compound  symmetry  method  remark  result
calcium metavanadate (CaV2O6)  C2/m  CHGNet 0.3.0 (machine-learned potential)  -  unit cell volume 287.7 Å³; number of atoms in the cell 18
La2Au17  R-3m  r2SCAN  -  conventional cell volume (hexagonal axes) 1131 Å³; number of formula units Z 3
HgBe2S2Se  R3m  HSE06  -  unit cell volume (hexagonal axes) 333.9 Å³; number of atoms in the cell 18
Ni9H  I-4m2  r2SCAN  -  cell volume V 195.6 Å³; number of atoms in the cell 20; volume per atom 9.780 Å³
Sc3Au2Ga3  P-62m  r2SCAN  -  unit cell volume 151.5 Å³; number of atoms in the cell 8
MgZn3O4  Pmm2  SevenNet-l3i5+D3(BJ) (machine-learned potential)  -  unit cell volume 96.61 Å³; number of formula units Z 1
ScMnCo2C  P4/mmm  r2SCAN  doubtful  conventional cell volume 57.70 Å³; number of formula units Z 1
hafnium titanate (HfTiO4)  Pc  MACE-MPA-0 (machine-learned potential)  -  unit-cell volume 132.8 Å³; number of atoms in the cell 12
RuCo2Ni  P-6m2  PET-OMat-S (machine-learned potential)  -  unit cell volume 47.01 Å³; number of formula units Z 1
LaPt5  P6/mmm  revPBE  -  volume of the unit cell (Z = 1) 115.8 Å³
Y5Sc3C2N2S4  Cm  r2SCAN+D3(BJ)  -  unit-cell volume (Z = 2) 538.4 Å³
Ag8Sn  I4/mmm  PET-OMAD-S (machine-learned potential)  -  unit cell volume 311.0 Å³; number of atoms in the cell 18; volume per atom 17.28 Å³
CdHg4Se2S3  C2  PET-OMAD-S (machine-learned potential)  -  unit cell volume 530.5 Å³; number of formula units Z 2
Cu3Al  P4/nmm  r2SCAN  -  cell volume V (8 atoms) 98.88 Å³; volume per atom 12.36 Å³
HfTiS2Se2  P3m1  rVV10  -  unit cell volume (12 atoms) 276.0 Å³; volume per atom 23.00 Å³
antifluorite magnesium plumbide  -  MS2  -  cell volume (Z = 4) 319.6 Å³
Y3AlO6  R3  r2SCAN  -  unit cell volume (hexagonal axes) 377.7 Å³; number of atoms in the cell 30
CaCr2Al9  P6/mmm  r2SCAN  -  unit-cell volume 200.3 Å³; number of formula units Z 1
BaFeF4  Cmc21  r2SCAN+D3  -  unit-cell volume 358.8 Å³; number of atoms in the cell 24
Ag2HgSnS3Se  Cm  PET-OMAD-S+D3(BJ) (machine-learned potential)  -  conventional cell volume (Z = 2) 380.9 Å³
LiBaScBr6  P-31c  r2SCAN+rVV10  -  volume of the unit cell 574.4 Å³; number of formula units Z 2; volume per atom 31.91 Å³
MnTa2Te4  C2/m  r2SCAN  -  unit cell volume 347.9 Å³; number of atoms in the cell 14
Pb2SSe  P4/mmm  revTPSS  -  unit cell volume 111.9 Å³; number of formula units Z 1
HfSiC2  P63mc  PBE  -  volume of the conventional unit cell (8 atoms) 106.3 Å³